Calculated properties

| Formula | Space group | Theory | Result |
|---|---|---|---|
| Zn6Cu2Ni | P-3m1, #164 | r²SCAN | (ρλ)_max (worst transport axis) 11.6 ×10⁻¹⁶ Ω m² |
| Al3ZnCu12 | P4/mmm, #123 | r²SCAN | (ρλ)_max (worst transport axis) 8.58 ×10⁻¹⁶ Ω m² |
| tetragonal RuNb | - | r²SCAN | (ρλ)_max (worst transport axis) 5.85 ×10⁻¹⁶ Ω m² |
| Sn5Pd3La2 | Ibam, #72 | r²SCAN | (ρλ)_max (worst transport axis) 44.7 ×10⁻¹⁶ Ω m² |
| Rh6MgGeAs3 | P-6m2, #187 | r²SCAN | (ρλ)_max (worst transport axis) 21.3 ×10⁻¹⁶ Ω m² |
| Rh6ScAs4 | P-6m2, #187 | r²SCAN | (ρλ)_max (worst transport axis) 22.8 ×10⁻¹⁶ Ω m² |
| Sr3Pd4Ge4 | Immm | r²SCAN | (ρλ)_max (worst transport axis) 50.7 ×10⁻¹⁶ Ω m² |
| La4SbTe3 | Cmmm, #65 | r2SCAN+rVV10 | (ρλ)_max (worst transport axis) 19.1 ×10⁻¹⁶ Ω m² |
| Ca5Au6Zn | Immm | r²SCAN | (ρλ)_max (worst transport axis) 19.5 ×10⁻¹⁶ Ω m² |
| Pd5Y4Ca | P4/mmm, #123 | r²SCAN | (ρλ)_max (worst transport axis) 13.4 ×10⁻¹⁶ Ω m² |
| BiSn2Y6Se3 | C2/m, #12 | r2SCAN+rVV10 | (ρλ)_max (worst transport axis) 40.3 ×10⁻¹⁶ Ω m² |
| NpTl5S4 | C2/m, #12 | r2SCAN+rVV10 | (ρλ)_max (worst transport axis) 480 ×10⁻¹⁶ Ω m²; degree of spin polarization of the current 25 % |
| Ru5Ti3P4 | Pm, #6 | r²SCAN | (ρλ)_max (worst transport axis) 102 ×10⁻¹⁶ Ω m² |
| Sc2HfNb3N6 | C2/m | r²SCAN | (ρλ)_max (worst transport axis) 24.6 ×10⁻¹⁶ Ω m² |
| TaMnFe | Imma | r²SCAN | (ρλ)_max (worst transport axis) 18.9 ×10⁻¹⁶ Ω m²; degree of spin polarization of the current -15 % |
| SrSnSb2 | I4/mcm | r2SCAN+rVV10 | (ρλ)_max (worst transport axis) 100 ×10⁻¹⁶ Ω m² |
| Al9Pt3Y2 | C2/c, #15 | r²SCAN | (ρλ)_max (worst transport axis) 84.2 ×10⁻¹⁶ Ω m²; degree of spin polarization of the current 91 % |
| SrLa5Sn3 | P63/mcm | r²SCAN | (ρλ)_max (worst transport axis) 63.9 ×10⁻¹⁶ Ω m²; degree of spin polarization of the current -19 % |
| TiNb3 | P4/mmm | r²SCAN | (ρλ)_max (worst transport axis) 7.70 ×10⁻¹⁶ Ω m² |
| orthorhombic MnP | - | r²SCAN | (ρλ)_max (worst transport axis) 22.1 ×10⁻¹⁶ Ω m² |
| BiInTi4N2 | P-6m2, #187 | r²SCAN | (ρλ)_max (worst transport axis) 46.7 ×10⁻¹⁶ Ω m² |
| ZnPt7Si2 | I4/mmm, #139 | r²SCAN | (ρλ)_max (worst transport axis) 17.4 ×10⁻¹⁶ Ω m² |
| Os2YK3O9 | P-3m1, #164 | r²SCAN | (ρλ)_max (worst transport axis) 167 ×10⁻¹⁶ Ω m² |
| La5Ag | Cm | r²SCAN | (ρλ)_max (worst transport axis) 28.6 ×10⁻¹⁶ Ω m²; degree of spin polarization of the current 1 % |
| IrAsTe4 | P2/m | r2SCAN+rVV10 | (ρλ)_max (worst transport axis) 22.7 ×10⁻¹⁶ Ω m² |
| Ta2Sc4C3S3 | C2/c, #15 | r²SCAN | (ρλ)_max (worst transport axis) 90.4 ×10⁻¹⁶ Ω m² |
| V4Hf2Si3C3 | C2/c, #15 | r²SCAN | (ρλ)_max (worst transport axis) 38.2 ×10⁻¹⁶ Ω m² |
| Zn15Cu2Hf2 | R-3m, #166 | r²SCAN | (ρλ)_max (worst transport axis) 18.7 ×10⁻¹⁶ Ω m² |
| La2CuGa7 | P4mm | r²SCAN | (ρλ)_max (worst transport axis) 48.4 ×10⁻¹⁶ Ω m² |
| In3Ag2RhLa3 | P-62m, #189 | r²SCAN | (ρλ)_max (worst transport axis) 20.6 ×10⁻¹⁶ Ω m² |
| Al2Pd3Sc3 | P6_3/mcm, #193 | r²SCAN | (ρλ)_max (worst transport axis) 21.9 ×10⁻¹⁶ Ω m² |
| Bi2PdNiSr | P2_1/m, #11 | r²SCAN | (ρλ)_max (worst transport axis) 37.0 ×10⁻¹⁶ Ω m² |